{"formula": "ordered Sr0.25Ca0.75O", "sg": "R-3m, rhombohedral", "xc": "r2SCAN meta-GGA", "volume of the conventional unit cell (hexagonal axes) [Å³]": 350.2, "number of atoms in the cell": 24}
{"formula": "CuHg2InSe4", "sg": "I-4, tetragonal", "xc": "SevenNet-l3i5 (machine-learned potential)", "volume of the conventional unit cell (Z = 2) [Å³]": 448.1}
{"formula": "Ag2GeHgSe3Te", "sg": "Cm, monoclinic", "xc": "HSE12", "volume of the conventional unit cell (Z = 2) [Å³]": 445.6}
{"formula": "ordered Zr3Al0.5Ga0.5Se", "sg": "Amm2, orthorhombic", "xc": "HSE06 hybrid DFT", "volume of the conventional unit cell [Å³]": 422.5, "number of atoms in the cell": 20}
{"formula": "RhCu2Al", "sg": "P4/mmm", "xc": "r2SCAN meta-GGA", "volume of the conventional unit cell (Z = 1) [Å³]": 50.09}
{"formula": "Na3O4V", "sg": "Imma, orthorhombic", "xc": "r2SCAN meta-GGA", "volume of the conventional unit cell (Z = 4) [Å³]": 487.0}
{"formula": "CuInSn", "sg": "F-43m, cubic", "xc": "DFT-LDA", "volume of the conventional unit cell (12 atoms) [Å³]": 242.0, "volume per atom [Å³]": 20.17}
{"formula": "InMn2Se8W3", "sg": "Cm, monoclinic", "xc": "r2SCAN meta-GGA", "volume of the conventional unit cell (28 atoms) [Å³]": 618.2, "volume per atom [Å³]": 22.08}
{"formula": "TaPtCu", "sg": "P-6m2", "xc": "DFT-LDA", "volume of the conventional unit cell [Å³]": 42.69, "number of formula units Z": 1, "volume per atom [Å³]": 14.23}
{"formula": "CN3V4", "sg": "Pm-3m, cubic", "xc": "DFT (PBE)", "volume of the conventional unit cell (8 atoms) [Å³]": 70.35}
{"formula": "GeSiO4", "sg": "P2221", "xc": "MACE-MPA-0 (machine-learned potential)", "volume of the conventional unit cell [Å³]": 195.5, "number of atoms in the cell": 12}
{"formula": "Na2PdBr6", "sg": "P21/c", "xc": "r2SCAN+rVV10", "volume of the conventional unit cell [Å³]": 472.5, "number of atoms in the cell": 18}
{"formula": "MgCu2-type Al2Sc", "xc": "RPBE", "volume of the conventional unit cell [Å³]": 446.6, "number of formula units Z": 8, "volume per atom [Å³]": 18.61}
{"formula": "AgHg2InSe4", "sg": "I-42m, tetragonal", "xc": "MS-B86bl", "volume of the conventional unit cell (16 atoms) [Å³]": 467.9, "volume per atom [Å³]": 29.24}
{"formula": "Gd2O7W2", "sg": "I41/a, tetragonal", "xc": "r2SCAN+U", "volume of the conventional unit cell (44 atoms) [Å³]": 562.3}
{"formula": "SbTm", "sg": "P63/mmc, hexagonal", "xc": "MACE-MPA-0 (machine-learned potential)", "volume of the conventional unit cell (4 atoms) [Å³]": 118.6}